First-principles data

Ba2Zn4AlGaIn2 [Amm2] was studied in PBEsol, where its cell volume V equals 463.2 Å³ and its number of formula units Z equals 2. moncheite (PtTe2) was studied in PBE+D3(BJ), where its cell volume V equals 72.24 Å³ and its number of formula units Z equals 1.